First-principles data

We ran DFT-PBEsol on Y2ZnAl (P4/mmm, no. 123) and found that its volume of the unit cell (4 atoms) is 89.13 Å³. When Rb2LiFeF6 (Fm-3m, no. 225) is calculated with r²SCAN+U, the cell volume V is 551.6 Å³ and the number of atoms in the cell is 40. We ran DFT-PBEsol on TaVAl6 (Cmmm, no. 65) and found that its cell volume is 241.1 Å³, its number of formula units Z is 2 and its volume per atom is 15.07 Å³. We ran DFT (LDA) on In5N2Sb3 (Imm2, no. 44) and found that its volume of the conventional unit cell is 499.2 Å³ and its number of formula units Z is 2. We ran DFT-r2SCAN on YAlS3 (Ama2, no. 40) and found that its cell volume is 529.4 Å³ and its number of formula units Z is 4. When MoSn2 (P6222, no. 180) is calculated with AM05, the unit cell volume is 171.4 Å³ and the number of atoms in the cell is 9. When Bi2Sn2S5 (P-3m1, no. 164) is calculated with rev-vdW-DF2, the volume of the unit cell (Z = 1) is 229.5 Å³ and the volume per atom is 25.50 Å³. When Fe3Co2Ni (Cmmm, no. 65) is calculated with DFT-PBEsol, the conventional cell volume (12 atoms) is 133.1 Å³. When In2B4N3As3 (Amm2, no. 38) is calculated with rVV10, the conventional cell volume is 403.6 Å³ and the number of formula units Z is 2. When chalcostibite CuSbS2 is calculated with PW91, the conventional cell volume is 347.2 Å³ and the number of formula units Z is 4. We ran rigid-ion Morse (force field) on MgAl2TiO6 (P4/mmm, no. 123) and found that its unit-cell volume (10 atoms) is 98.08 Å³. We ran DFT-HSE06 on VNiSi (Imma, no. 74) and found that its volume of the unit cell (Z = 4) is 138.1 Å³. When Sr2Au2MgO2Se2 (I4/mmm, no. 139) is calculated with MACE-MPA-0+D3(BJ) (machine-learned potential), the volume of the unit cell (18 atoms) is 316.3 Å³ and the volume per atom is 17.57 Å³. We ran DFT-PBEsol on SrLa2ZrO6 (R-3, no. 148) and found that its unit cell volume (hexagonal axes, Z = 3) is 473.0 Å³. We ran r²SCAN+D3 on Cr2SiO4 (Fddd) (remark: D3 may have made this false) and found that its cell volume (56 atoms) is 597.5 Å³ and its volume per atom is 10.67 Å³. We ran DFT-r2SCAN on C15 ScAl2 (Fd-3m) and found that its cell volume V is 431.4 Å³ and its number of atoms in the cell is 24. When Ti8Co2CuC8 (I4/mmm, no. 139) is calculated with DFT-r2SCAN, the conventional cell volume is 397.9 Å³ and the number of formula units Z is 2. We ran B3LYP on orthorhombic LaFeO3 (Pnma, no. 62) and found that its conventional cell volume (Z = 4) is 250.4 Å³. When NaH6SO6F (R3, no. 146) is calculated with DFT-PBEsol, the unit cell volume (hexagonal axes) is 363.5 Å³ and the number of formula units Z is 3. We ran r²SCAN+SOC on Ti2Mo3 (R-3m, no. 166) and found that its cell volume (hexagonal axes) is 235.9 Å³ and its number of formula units Z is 3. When WInO4 (P-3m1, no. 164) is calculated with DFT-PBEsol, the volume of the conventional unit cell (12 atoms) is 218.1 Å³ and the volume per atom is 18.18 Å³. When CsBiBeCl6 (P3, no. 143) is calculated with r²SCAN+rVV10, the unit cell volume (9 atoms) is 266.3 Å³ and the volume per atom is 29.59 Å³. We ran DFT-HSE06 on CaTaO3 (Imma, no. 74) and found that its volume of the conventional unit cell is 246.1 Å³ and its number of atoms in the cell is 20. When Cs2CaZnBi2 (Ibam) is calculated with r²SCAN+rVV10, the unit cell volume is 940.3 Å³, the number of formula units Z is 4 and the volume per atom is 39.18 Å³.